Calculated properties

Within HSE06, the (210) surface of SrAl4O7 [Pmn21] (ending in O over Al, from the bulk band edges) is found to have a surface ionisation energy of 9.9 eV.
Within r²SCAN+rVV10, the BaMnS2(1 0 0) surface [Cmcm, orthorhombic] (BaMnS2-terminated, with BaMnS2 beneath, from the bulk band edges) is found to have a surface ionisation energy of 4.7 eV.
Within HSE06, the BiV3O9(0 1 0) surface [C2221, orthorhombic] (terminated by 2 O, with 2 V beneath, from the bulk band edges) is found to have a surface ionisation energy of 9.8 eV.
Within r2SCAN, the Si2BAs(1 0 1) surface [I-42d, tetragonal] (Si-terminated, with As beneath, from the bulk band edges) is found to have a surface ionisation energy of 4.8 eV.